DFT results

crystal, symmetry, system, method, rate at which polar phonons scatter holes in the pure crystal at 300 K [per ps], Seebeck coefficient with 10¹⁹ holes per cm³ at 300 K by AMSET [μV/K]
NbHS2, P63/mmc, "temperature: 300, bands: hse06, carriers: holes, doping: 19", "AMSET (r2SCAN's bands fitted to HSE06's, with spin-orbit coupling)", 5.5, 428